Simulation summary

compound; symmetry; theory; result
Cu₂Al₂TeSe₃; C2; r2SCAN+rVV10; "cell volume 363.2 Å³; number of atoms in the cell 16"
Al3P2Sb; P3m1; PET-OMat-S (machine-learned potential); cell volume (6 atoms) 142.0 Å³
Ti3Si; Pm-3m; r²SCAN; "cell volume 62.08 Å³; number of atoms in the cell 4"
Tl4Pb3Se3S2; R-3m; r2SCAN+rVV10; "cell volume (hexagonal axes) 1069 Å³; number of formula units Z 3; volume per atom 29.69 Å³"
SnF3; Fm-3m; HSE; cell volume (Z = 8) 667.4 Å³
scheelite-type LuVO₄; I4₁/a; r²SCAN; cell volume (24 atoms) 271.4 Å³
WIrB₄; P6̄m2; r²SCAN; "cell volume 56.22 Å³; number of atoms in the cell 6"
beta-Sn; I4₁/amd; MACE-MPA-0 (machine-learned potential); "cell volume (4 atoms) 113.7 Å³; volume per atom 28.44 Å³"